orthorhombic Ga2Se3 was studied in r2SCAN + SOC (remark: The undoped crystal's own electrons and holes change the coefficient by 10 μV/K or more up to 10¹⁸ per cm³ at 900 K, and the second set's often at heavier doping and lower temperature too. Those values hang on the gap, and on giving electrons and holes the same relaxation time. r2SCAN usually makes a gap too narrow. HSE06 gives these bands a gap of 1.61 eV), where its intrinsic thermopower at 600 K with a scattering rate proportional to the density of states equals -914 uV/K and its intrinsic thermopower at 900 K with a scattering rate proportional to the density of states equals -605 uV/K. A N dopant on an As site in Ti2RhIrAs2 [Pm] (site 1b at 0.12 0.5 0.88) was studied in DD-RSH-CAM, where its E(−3/−4) - E_VBM equals 1.23 eV and its E_CBM - E(−3/−4) equals 0.33 eV. Within r2SCAN+rVV10, MoO2(100) (P4_2/mnm) on top of ZnIn2Se4(100) (I-4) (remark: this method failed a lab check: work of separation) is found to have a work of separation W_sep of 0.76 J/m^2. Within r2SCAN, Zr6Co16Si7 [Fm-3m] is found to have a modulus of rigidity of 119 GPa, a Young's modulus of elasticity of 297 GPa, a Poisson ratio of 0.25, a volumetric mass density of 7.61 g/cm³, a K of 194 GPa and an A^U of 0.04.